First-principles data

Au3Pd (Fmmm); optPBE-vdW; unit cell volume (Z = 4): 280.1 Å³; volume per atom: 17.50 Å³
In3GaP4 (I-43m); GGA-PBEsol; unit-cell volume: 308.8 Å³; number of formula units Z: 2
MgZnBe2Se3S (Pm); r2SCAN+rVV10; unit cell volume: 157.5 Å³; number of formula units Z: 1
NaAuPo (Pnma); r2SCAN+rVV10; cell volume V: 355.7 Å³; number of atoms in the cell: 12
Ti2WSi6 (C222); PET-OMAD-S (machine-learned potential); cell volume: 244.2 Å³; number of formula units Z: 2
Gd2OsAg (Fm-3m); r²SCAN; volume of the conventional unit cell: 348.5 Å³; number of atoms in the cell: 16
ordered Hf0.2Zr0.8Se2 (R-3m); GGA-PBEsol; volume of the unit cell (hexagonal axes): 951.7 Å³; number of atoms in the cell: 45
Ba2SrGa (P4/mmm); r²SCAN; volume of the unit cell (Z = 1): 188.7 Å³
La2InGe2 (P4/mbm); r²SCAN; unit cell volume (Z = 2): 265.6 Å³; volume per atom: 26.56 Å³
ordered Sn0.25Si0.75C (P-43m); GFN1-xTB (tight binding); unit-cell volume: 93.58 Å³; number of atoms in the cell: 8
TiWNi3Al3 (R3m); EAM (force field); unit cell volume (hexagonal axes): 350.5 Å³; number of formula units Z: 3
HfNiP (P-6m2); PET-OMAD-S (machine-learned potential); cell volume V (Z = 1): 42.43 Å³